DFT results

1. FeAuO2 (space group P63/mmc), double counting: following, bands: pbesol, kelvin: 600, wavelength: 633: PBEsol+DMFT at 600 K with no U on the anions reflectance at 633 nm by DMFT 32 %, absorption coefficient at 633 nm by DMFT 4.0 per μm, photon energy at which an insulator's absorption reaches 5 per μm by DMFT 2.0 eV, solar absorptance of an insulator's 200 nm film by DMFT 42 %